[DFT (r2SCAN)] Sr2BN2Cl in Pnma: shear modulus = 19.9 GPa, Young's modulus = 53.5 GPa, Poisson ratio = 0.34, density = 3.46 g/cm³, hydrostatic bulk modulus = 56.8 GPa, universal anisotropy index = 0.34; vs measured: Sr2BN2Cl (orthorhombic): density 3.48 g/cm³ (X-ray density)
[r²SCAN + SOC] CaScSi3O8(OH) in P-1: valence spin splitting = 0.00 meV, valence spin splitting coefficient α = 0.00 eV Å, conduction spin splitting = 0.00 meV, conduction spin splitting coefficient α = 0.00 eV Å